Computed values

| formula | space group | functional | result |
|---|---|---|---|
| ZnCdAl4O8 | C2/m | PBEsol | unit cell volume 281.3 Å³; number of formula units Z 2 |
| AuSnY | P6_3mc | LDA | unit cell volume (6 atoms) 132.7 Å³ |